Simulation summary

1. monoclinic YAu₈In₂ (C2/m, #12): r²SCAN mean Bader charge (Y) 1.86 e, mean Bader charge (Au) -0.43 e, mean Bader charge (In) 0.80 e
2. monoclinic ordered Ba₀.₅Sr₀.₅O₂ (C2/m, #12), at 12 GPa: HSE06 theoretical band gap 4.14 eV
3. tetragonal SrRu₂BP (I4mm, #107): r²SCAN permittivity at 633 nm (ε1) 6.1, permittivity at 633 nm (ε2) 12
4. TiCo10B3 (Fm-3m): r²SCAN electrons per atom (filled shells, Ti 3d) 2.9, band centre from the Fermi level (filled shells, Ti 3d) -2.43 eV, electrons per atom (filled shells, Co 3d) 7.8, band centre from the Fermi level (filled shells, Co 3d) -2.41 eV, electrons per atom (filled shells, B 2p) 2.9, band centre from the Fermi level (filled shells, B 2p) -4.53 eV
5. orthorhombic TaV₆W₅ (Immm, #71): r²SCAN states at the Fermi level per eV per atom of its element (Ta 5d) 1.00, states at the Fermi level per eV per atom of its element (V 3d) 1.01, states at the Fermi level per eV per atom of its element (W 5d) 0.60
6. monoclinic ordered Ga₀.₂₅Al₀.₇₅N (Cm, #8), N_Ga defect: HSE06 transition level above valence band (+2/+1) 1.15 eV, transition level below conduction band (+2/+1) 3.74 eV, transition level above valence band (+1/0) 2.17 eV, transition level below conduction band (+1/0) 2.72 eV, transition level above valence band (0/-1) 2.67 eV, transition level below conduction band (0/-1) 2.22 eV
7. pyrite-type RuS2 (Pa-3), on the r2SCAN structure: B3LYP theoretical least direct gap 2.57 eV; vs lab value: smallest direct gap = 1.85 eV
8. NaSrFe2Cl8 (C2/m): r2SCAN+U+rVV10 states at the Fermi level per eV per atom of its element (Sr 4d) 0.050, states at the Fermi level per eV per atom of its element (Fe 3d) 4.12, states at the Fermi level per eV per atom of its element (Cl 3p) 0.21
9. interface between crystalline TaZrN₂ and amorphous HfO₂, with 4.5 interfacial O atoms per nm²: r2SCAN with HSE06 band edges (remark: a learned potential made the glass; doubtful) hole barrier 3.601 eV
10. Ir₂Si/Si (001), with Ge segregation: r²SCAN interface energy 0.09 J/m²
11. tetragonal FeCoZn₂ (P4mm, #99): r2SCAN + SOC orbital moments (spins along c, Co) 0.059 μB, orbital moments (spins along a, Co) 0.066 μB
12. Cd2ThS4 (Cmmm): r2SCAN+D3(BJ)-ATM formation energy -1.34 eV per atom
13. hexagonal Mn₅Ge₃ (P6₃/mcm, #193): r²SCAN magnetisation 1.60 T, spin polarisation at Fermi level -8 %; vs lab value: saturation magnetisation = 1.343 T (bulk material)
14. tetragonal Hf₅N₄ (I4/m, #87): optB88-vdW density of states within about 0.2 eV of the Fermi level 0.428 states/eV per atom
15. monoclinic Cs₂PaCl₇ (C2/c, #15): r2SCAN+rVV10 energy above hull 18 meV/atom, cohesive energy 4.07 eV/atom, density 3.99 g/cm³, formation energy with spin-orbit coupling -2.314 eV/atom
16. rhombohedral Cs₃Np₃SnS₈ (R3̄m, #166): r2SCAN+rVV10 nearest neighbours (Sn–S) 2.72 Å, nearest neighbours (Np–S) 2.78 Å, nearest neighbours (Cs–S) 3.48 Å